r2SCAN+rVV10 predicts that C5H5N3O (space group P21/c) has a dNN(H–N) of 1.02 Å, a dNN(C–H) of 1.08 Å, a dNN(C–O) of 1.24 Å and a dNN(C–N) of 1.33 Å.